First-principles data

rev-vdW-DF2 gives W₃SSe₅ (Cm) a unit-cell volume of 368.7 Å³ and a number of formula units Z of 2.

DFT (PBEsol) gives TiCrSe₂ (P-31m) (remark: doubtful) a unit-cell volume of 201.3 Å³ and a number of formula units Z of 3.